{"compound": "β-cobalt (1 1 1) (Co)", "system": "slab thickness = 10.0 Å", "method": "PBEsol+DMFT", "Sommerfeld coefficient [mJ/(mol K²)]": 14.20}
{"compound": "Ni2PtAg5", "space_group": "Cmmm", "method": "PBEsol+DMFT", "Sommerfeld coefficient [mJ/(mol K²)]": 25.568}
{"compound": "HfV2Ga4", "space_group": "I4/mmm", "method": "PBEsol+DMFT", "Sommerfeld coefficient [mJ/(mol K²)]": 6.342}
{"compound": "B20 MnSi", "space_group": "P213", "method": "PBEsol+DMFT", "Sommerfeld coefficient [mJ/(mol K²)]": 10.742, "observed": "Sommerfeld coefficient 36.8 mJ/(mol K²) (B20, polycrystal, magnetically ordered state, zero field, relaxation calorimetry)"}
{"compound": "TiPt2", "system": "(010) film, about 8 Å thick", "method": "PBEsol+DMFT", "Sommerfeld coefficient [mJ/(mol K²)]": 11.205}
{"compound": "tetragonal Pt4Ni5", "space_group": "I4/mmm", "method": "PBEsol+DMFT", "Sommerfeld coefficient [mJ/(mol K²)]": 73.836}
{"compound": "cubic ZrRh2Cu", "space_group": "Fm-3m", "method": "PBEsol+DMFT", "Sommerfeld coefficient [mJ/(mol K²)]": 8.824}
{"compound": "orthorhombic Ti4Mn3Ru", "space_group": "Pmmm", "system": "-1.6% (001) biaxial strain", "method": "PBEsol+DMFT", "Sommerfeld coefficient [mJ/(mol K²)]": 21.896}
{"compound": "rhombohedral Fe2Co4Pd", "space_group": "R3m", "method": "PBEsol+DMFT", "Sommerfeld coefficient [mJ/(mol K²)]": 108.57}
{"compound": "manganese aluminum boride MAB phase (Mn2AlB2)", "system": "+1.2% (100) biaxial strain", "method": "PBEsol+DMFT", "Sommerfeld coefficient [mJ/(mol K²)]": 22.860}
{"compound": "Nb6C2N", "space_group": "P312", "method": "PBEsol+DMFT", "Sommerfeld coefficient [mJ/(mol K²)]": 7.641}
{"compound": "tetragonal Zn4NiAu", "space_group": "P4/mmm", "method": "PBEsol+DMFT", "Sommerfeld coefficient [mJ/(mol K²)]": 4.140}
{"compound": "monoclinic TiNiAl6", "space_group": "C2/m", "system": "ordered C2/m structure with 83% unlike-atom pairs", "method": "PBEsol+DMFT", "Sommerfeld coefficient [mJ/(mol K²)]": 10.448}
{"compound": "Ta4Ti3", "space_group": "P6/mmm", "method": "PBEsol+DMFT", "Sommerfeld coefficient [mJ/(mol K²)]": 31.941}
{"compound": "orthorhombic IrMoO5", "space_group": "Amm2", "system": "P = 6 GPa", "method": "PBEsol+DMFT", "Sommerfeld coefficient [mJ/(mol K²)]": 4.333}
{"compound": "TaNbMoP3", "space_group": "R3", "method": "PBEsol+DMFT", "Sommerfeld coefficient [mJ/(mol K²)]": 7.290}
{"compound": "trigonal MoVS2Se2", "space_group": "P3m1", "system": "P = 2 GPa", "method": "PBEsol+DMFT", "Sommerfeld coefficient [mJ/(mol K²)]": 13.356}
{"compound": "orthorhombic TaMoN2", "space_group": "Cmc2_1", "method": "PBEsol+DMFT", "Sommerfeld coefficient [mJ/(mol K²)]": 5.060}
{"compound": "hexagonal TiPdIn (10-10)", "space_group": "P-62m", "system": "slab thickness = 11.0 Å", "method": "PBEsol+DMFT", "Sommerfeld coefficient [mJ/(mol K²)]": 10.677}
{"compound": "tetragonal TiCo2P2", "space_group": "I4/mmm", "system": "keeping the ZrCo2P2 lattice", "method": "PBEsol+DMFT", "Sommerfeld coefficient [mJ/(mol K²)]": 21.100}
{"compound": "rhombohedral Co4Ag3", "space_group": "R-3m", "system": "keeping the Co4Cu3 lattice", "method": "PBEsol+DMFT", "Sommerfeld coefficient [mJ/(mol K²)]": 49.560}
{"compound": "tetragonal TaCo2Al5", "space_group": "I4/mmm", "system": "P = 6 GPa", "method": "PBEsol+DMFT", "Sommerfeld coefficient [mJ/(mol K²)]": 3.120}
{"compound": "monoclinic CoAu5InSn", "space_group": "Pm", "method": "PBEsol+DMFT", "Sommerfeld coefficient [mJ/(mol K²)]": 48.744}
{"compound": "orthorhombic Pt6Ni5Si (0 1 0)", "space_group": "Cmmm", "system": "slab thickness = 5.8 Å", "method": "PBEsol+DMFT", "Sommerfeld coefficient [mJ/(mol K²)]": 149.6}
{"compound": "tetragonal Ru8Ag", "space_group": "I4/mmm", "method": "PBEsol+DMFT", "Sommerfeld coefficient [mJ/(mol K²)]": 22.167}
{"compound": "tetragonal YNi2GeP", "space_group": "I4mm", "method": "PBEsol+DMFT", "Sommerfeld coefficient [mJ/(mol K²)]": 5.570}
{"compound": "tetragonal MnCo5", "space_group": "P4/mmm", "method": "PBEsol+DMFT", "Sommerfeld coefficient [mJ/(mol K²)]": 58.548}
{"compound": "cubic CdRh2Al", "space_group": "Fm-3m", "method": "PBEsol+DMFT", "Sommerfeld coefficient [mJ/(mol K²)]": 3.556}
{"compound": "orthorhombic CrCoP", "space_group": "Pnma", "method": "PBEsol+DMFT", "Sommerfeld coefficient [mJ/(mol K²)]": 18.297}
{"compound": "C54 titanium digermanide (TiGe2)", "space_group": "Fddd", "system": "+1% (010) biaxial strain", "method": "PBEsol+DMFT", "Sommerfeld coefficient [mJ/(mol K²)]": 2.922}
{"compound": "CrB", "space_group": "Cmcm", "method": "PBEsol+DMFT", "Sommerfeld coefficient [mJ/(mol K²)]": 4.084}
{"compound": "cubic Y3TiO", "space_group": "Pm-3m", "system": "keeping the Y3ZrO lattice", "method": "PBEsol+DMFT", "Sommerfeld coefficient [mJ/(mol K²)]": 22.280}